First-principles data

compound & symmetry & theory & result \\
\hline
Rb$_{2}$AgLuF$_{6}$ & I4/m, #87 & DFT-r2SCAN & volume of the unit cell (Z = 2) 361.6 Å³ \\
LiBa2ZnFeN3 & Cc & DFT-r2SCAN & unit cell volume 572.2 Å³; number of atoms in the cell 32 \\